Calculations on TiPt6Cu5 (Cmmm) with r²SCAN yield a resistivity times mean free path along worst axis of 13.6 ×10⁻¹⁶ Ω m². Calculations on monoclinic Zr6GeAs3P2 (C2/m) with r²SCAN yield a resistivity times mean free path along worst axis of 32.9 ×10⁻¹⁶ Ω m². Calculations on orthorhombic Ni5Pt6Ga (Immm) with r²SCAN yield a resistivity times mean free path along worst axis of 10.6 ×10⁻¹⁶ Ω m² and a spin polarisation of current of 57 %. With r²SCAN, we obtain for tetragonal Sc2Rh5CuB2 (P4/mbm) a resistivity times mean free path along worst axis of 32.8 ×10⁻¹⁶ Ω m². With r²SCAN, we obtain for Ca4LaPd5 (P4/mmm) a resistivity times mean free path along worst axis of 24.3 ×10⁻¹⁶ Ω m². With r²SCAN, we obtain for orthorhombic Ba2Pd5Pt5 (Pmmm) a resistivity times mean free path along worst axis of 19.4 ×10⁻¹⁶ Ω m². Calculations on trigonal NiRhAsO6 (P-31c) with r2SCAN+U yield a resistivity times mean free path along worst axis of 190 ×10⁻¹⁶ Ω m² and a spin polarisation of current of 100 %. With r²SCAN, we obtain for tetragonal Ce2SnO2 (I4/mmm) a resistivity times mean free path along worst axis of 273 ×10⁻¹⁶ Ω m². Calculations on Ni3VSeS3 (R3m) with r²SCAN yield a resistivity times mean free path along worst axis of 67.1 ×10⁻¹⁶ Ω m² and a spin polarisation of current of -66 %. Calculations on orthorhombic Co3Ni (Pmm2) with r²SCAN yield a resistivity times mean free path along worst axis of 9.41 ×10⁻¹⁶ Ω m² and a spin polarisation of current of 61 %. With r²SCAN, we obtain for monoclinic Co2PdPt6 (C2/m) a resistivity times mean free path along worst axis of 12.5 ×10⁻¹⁶ Ω m² and a spin polarisation of current of 9 %. Calculations on rhombohedral CaCu3Mn3RuO12 (R-3) with r2SCAN+U yield a resistivity times mean free path along worst axis of 42.5 ×10⁻¹⁶ Ω m² and a spin polarisation of current of 58 %. With r²SCAN, we obtain for Au2Zn3Ga (Pmc21) a resistivity times mean free path along worst axis of 17.0 ×10⁻¹⁶ Ω m². With r²SCAN, we obtain for hexagonal Ti4AuGaN2 (P-6m2) a resistivity times mean free path along worst axis of 23.4 ×10⁻¹⁶ Ω m². With r²SCAN, we obtain for monoclinic LiAc2PdO6 (P21/c) a resistivity times mean free path along worst axis of 53.9 ×10⁻¹⁶ Ω m² and a spin polarisation of current of -100 %. With r²SCAN, we obtain for Mg3Pd4Sn2 (P-3m1) a resistivity times mean free path along worst axis of 18.9 ×10⁻¹⁶ Ω m². Calculations on orthorhombic Ba3Ga2SnGe (Imm2) with r²SCAN yield a resistivity times mean free path along worst axis of 325 ×10⁻¹⁶ Ω m². Calculations on monoclinic Ca4Ir2Zn3 (C2/m) with r²SCAN yield a resistivity times mean free path along worst axis of 33.2 ×10⁻¹⁶ Ω m². With r²SCAN, we obtain for rhombohedral LaAu9Bi2 (R-3m) a resistivity times mean free path along worst axis of 30.2 ×10⁻¹⁶ Ω m². Calculations on monoclinic Rb2K2Hg2O (C2/m) with r²SCAN yield a resistivity times mean free path along worst axis of 231 ×10⁻¹⁶ Ω m². Calculations on monoclinic Sc3Ag4Al2 (C2/m) with r²SCAN yield a resistivity times mean free path along worst axis of 21.6 ×10⁻¹⁶ Ω m². Calculations on orthorhombic CuZnRhO4 (Imma) with r2SCAN+U yield a resistivity times mean free path along worst axis of 86.9 ×10⁻¹⁶ Ω m² and a spin polarisation of current of 100 %. With r²SCAN, we obtain for tetragonal ordered Pd3In0.75Ga0.25 (P4/mmm) a resistivity times mean free path along worst axis of 14.8 ×10⁻¹⁶ Ω m². With r²SCAN, we obtain for orthorhombic V2NiPd6 (Fmmm) a resistivity times mean free path along worst axis of 15.2 ×10⁻¹⁶ Ω m² and a spin polarisation of current of -32 %.